formula	symmetry	method	result
orthorhombic Ni2TcB2	Pnnm	r2SCAN	volume of the unit cell (Z = 4) 185.0 Å³
La23TcO24(SO)(O2)11	Pm	r2SCAN	volume of the unit cell (Z = 1) 1121 Å³
tetragonal Ti8Mo	I4/mmm	r2SCAN	volume of the unit cell 305.5 Å³; number of atoms in the cell 18; volume per atom 16.97 Å³
tetragonal Ga5NiPa	P4/mmm	r2SCAN	volume of the unit cell (Z = 1) 121.9 Å³
tetragonal ReO3	P4/mmm	PET-OMat-S (machine-learned potential)	volume of the unit cell (Z = 1) 54.46 Å³
monoclinic AlRbS2	C2	r2SCAN+rVV10	volume of the unit cell (32 atoms) 809.3 Å³
tetragonal MgSi4	I4/m	MACE-MPA-0 (machine-learned potential)	volume of the unit cell (10 atoms) 157.6 Å³
hexagonal ReU2Si3	P6_3/mmc	r2SCAN	volume of the unit cell (12 atoms) 200.8 Å³; volume per atom 16.73 Å³